DFT results

| formula | symmetry | method | energy above the hull (EAH) [meV atom⁻¹] | cohesive energy [eV/atom] | D(EF) [per eV per atom] | Sommerfeld constant without mass enhancement [mJ/(mol K²)] | mass density [g/cm3] |
|---|---|---|---|---|---|---|---|
| Zr8Fe2Ni | C2/m | DFT-r2SCAN | 135 | 5.41 | 0.91 | 23.4 | 6.94 |